Computed values

At the r2SCAN+rVV10 level, BaIn6Br8 (P-3) shows a Ba-site Vzz of 17.3 ×10²¹ V/m², a Ba-site field-gradient asymmetry parameter of 0.00, a magnitude of the Ba quadrupole coupling constant of 98.5 MHz, a highest ν_NQR(Ba) of 49.3 MHz, an In-site Vzz of -6.02 ×10²¹ V/m² and an In-site field-gradient asymmetry parameter of 0.20.
At the r²SCAN level, Na2Al2Si3O10·2H2O (Fdd2) shows a Na-site Vzz of -0.69 ×10²¹ V/m², a Na-site field-gradient asymmetry parameter of 0.71, a magnitude of the Na quadrupole coupling constant of 1.73 MHz, a highest ν_NQR(Na) of 0.936 MHz, an Al-site Vzz of 0.41 ×10²¹ V/m² and an Al-site field-gradient asymmetry parameter of 0.39.
At the r²SCAN level, Ba3SrGe2O8 (P-3m1, trigonal) shows a Sr-site Vzz of -6.78 ×10²¹ V/m², a Sr-site field-gradient asymmetry parameter of 0.00, a magnitude of the Sr quadrupole coupling constant of 50.0 MHz, a highest ν_NQR(Sr) of 8.33 MHz, a Ge-site Vzz of -4.90 ×10²¹ V/m² and a Ge-site field-gradient asymmetry parameter of 0.00.
According to r²SCAN, Y8C3OSe3 (R-3m, rhombohedral) has a Se-site Vzz of -5.09 ×10²¹ V/m² and a Se-site field-gradient asymmetry parameter of 0.63.
At the r²SCAN level, Ba2CaZn6 (P6/mmm, hexagonal) shows a Ba-site Vzz of -7.02 ×10²¹ V/m², a Ba-site field-gradient asymmetry parameter of 0.00, a magnitude of the Ba quadrupole coupling constant of 40.1 MHz, a highest ν_NQR(Ba) of 20.0 MHz, a Ca-site Vzz of -0.22 ×10²¹ V/m² and a Ca-site field-gradient asymmetry parameter of 0.00.
According to r²SCAN, Ca2AgZn16 (R3m) has an Ag-site Vzz of 3.31 ×10²¹ V/m² and an Ag-site field-gradient asymmetry parameter of 0.00.
According to r²SCAN, DyPt2Ge2 (I4/mmm, tetragonal) has a Ge-site Vzz of 2.97 ×10²¹ V/m², a Ge-site field-gradient asymmetry parameter of 0.00, a magnitude of the Ge quadrupole coupling constant of 14.1 MHz and a highest ν_NQR(Ge) of 2.34 MHz.
According to r²SCAN, Pd7InSb2As2 (I4/mmm, tetragonal) has a Sb-site Vzz of -8.11 ×10²¹ V/m², a Sb-site field-gradient asymmetry parameter of 0.00, a magnitude of the Sb quadrupole coupling constant of 106 MHz, a highest ν_NQR(Sb) of 31.9 MHz, an As-site Vzz of -10.4 ×10²¹ V/m² and an As-site field-gradient asymmetry parameter of 0.00.
According to r²SCAN, AgCrSe2 (P63/mmc) has an Ag-site Vzz of -19.2 ×10²¹ V/m², an Ag-site field-gradient asymmetry parameter of 0.00, a Cr-site Vzz of 1.20 ×10²¹ V/m², a Cr-site field-gradient asymmetry parameter of 0.00, a magnitude of the Cr quadrupole coupling constant of 4.35 MHz and a highest ν_NQR(Cr) of 2.17 MHz.
At the r2SCAN+rVV10 level, CaPa2Se6 (C2/m, monoclinic) shows a Ca-site Vzz of 1.35 ×10²¹ V/m², a Ca-site field-gradient asymmetry parameter of 0.96, a magnitude of the Ca quadrupole coupling constant of 1.34 MHz, a highest ν_NQR(Ca) of 0.258 MHz, a Pa-site Vzz of 5.55 ×10²¹ V/m² and a Pa-site field-gradient asymmetry parameter of 0.42.
At the r²SCAN level, Mn5Sn (Cmmm, orthorhombic) shows a Sn-site Vzz of 1.95 ×10²¹ V/m² and a Sn-site field-gradient asymmetry parameter of 0.47.
According to r²SCAN, BaPt2Ge (Pmmn, orthorhombic) has a Ba-site Vzz of -16.2 ×10²¹ V/m², a Ba-site field-gradient asymmetry parameter of 0.15, a magnitude of the Ba quadrupole coupling constant of 92.5 MHz, a highest ν_NQR(Ba) of 46.5 MHz, a Ge-site Vzz of 4.80 ×10²¹ V/m² and a Ge-site field-gradient asymmetry parameter of 0.03.
At the r²SCAN level, Sn2OF5 (C2/m) shows an O-site Vzz of -11.2 ×10²¹ V/m², an O-site field-gradient asymmetry parameter of 0.26, a magnitude of the O quadrupole coupling constant of 6.94 MHz and a highest ν_NQR(O) of 2.06 MHz.
At the r²SCAN level, HfAgGe (I4/mmm, tetragonal) shows a Ge-site Vzz of 7.51 ×10²¹ V/m², a Ge-site field-gradient asymmetry parameter of 0.00, a magnitude of the Ge quadrupole coupling constant of 35.6 MHz and a highest ν_NQR(Ge) of 5.93 MHz.
According to r²SCAN, Ca2ZnMoN4 (Pmn21) has a Ca-site Vzz of -3.18 ×10²¹ V/m², a Ca-site field-gradient asymmetry parameter of 0.21, a magnitude of the Ca quadrupole coupling constant of 3.14 MHz, a highest ν_NQR(Ca) of 0.669 MHz, a Zn-site Vzz of 1.43 ×10²¹ V/m² and a Zn-site field-gradient asymmetry parameter of 0.99.
According to r2SCAN+rVV10, WMo3Se4S4 (P-6m2, hexagonal) has a W-site Vzz of -15.1 ×10²¹ V/m² and a W-site field-gradient asymmetry parameter of 0.00.
At the r²SCAN level, HfRu4Sn3 (I4/mmm, tetragonal) shows a Hf-site Vzz of -1.36 ×10²¹ V/m², a Hf-site field-gradient asymmetry parameter of 0.00, a magnitude of the Hf quadrupole coupling constant of 111 MHz, a highest ν_NQR(Hf) of 23.8 MHz, a Ru-site Vzz of 0.68 ×10²¹ V/m² and a Ru-site field-gradient asymmetry parameter of 0.53.
According to r²SCAN, LaZr2Ag (P4mm, tetragonal) has a La-site Vzz of -20.6 ×10²¹ V/m², a La-site field-gradient asymmetry parameter of 0.00, a magnitude of the La quadrupole coupling constant of 102 MHz, a highest ν_NQR(La) of 22.0 MHz, an Ag-site Vzz of -4.51 ×10²¹ V/m² and an Ag-site field-gradient asymmetry parameter of 0.00.
At the r²SCAN level, CrPd2Pt (P4/mmm, tetragonal) shows a Pd-site Vzz of -3.77 ×10²¹ V/m² and a Pd-site field-gradient asymmetry parameter of 0.61.
At the r2SCAN+rVV10 level, AgCdCl4 (P21/c) shows an Ag-site Vzz of -8.36 ×10²¹ V/m², an Ag-site field-gradient asymmetry parameter of 0.16, a Cd-site Vzz of -5.06 ×10²¹ V/m² and a Cd-site field-gradient asymmetry parameter of 0.56.
According to r²SCAN, Ti2NbMo3 (Imma, orthorhombic) has a Nb-site Vzz of -0.78 ×10²¹ V/m², a Nb-site field-gradient asymmetry parameter of 0.21, a magnitude of the Nb quadrupole coupling constant of 6.04 MHz and a highest ν_NQR(Nb) of 1.00 MHz.
According to r2SCAN+rVV10, Ba2CdTe2F2 (P-4m2, tetragonal) has a Ba-site Vzz of 6.21 ×10²¹ V/m², a Ba-site field-gradient asymmetry parameter of 0.60, a magnitude of the Ba quadrupole coupling constant of 35.4 MHz, a highest ν_NQR(Ba) of 18.8 MHz, a Cd-site Vzz of -1.27 ×10²¹ V/m² and a Cd-site field-gradient asymmetry parameter of 0.00.
At the r²SCAN level, CsRbMgF4 (I4mm) shows a Cs-site Vzz of 1.36 ×10²¹ V/m², a Cs-site field-gradient asymmetry parameter of 0.00, a magnitude of the Cs quadrupole coupling constant of 0.113 MHz, a highest ν_NQR(Cs) of 0.024 MHz, a Rb-site Vzz of 2.41 ×10²¹ V/m² and a Rb-site field-gradient asymmetry parameter of 0.00.
According to r²SCAN, La8CoAg2 (C2/m, monoclinic) has a Co-site Vzz of -5.67 ×10²¹ V/m², a Co-site field-gradient asymmetry parameter of 0.46, a magnitude of the Co quadrupole coupling constant of 57.6 MHz, a highest ν_NQR(Co) of 12.1 MHz, an Ag-site Vzz of 6.51 ×10²¹ V/m² and an Ag-site field-gradient asymmetry parameter of 0.71.